Computed values

[r2SCAN] GaNi6Sc12 in No. 204: unit cell volume (Z = 2) = 717.4 Å³, volume per atom = 18.88 Å³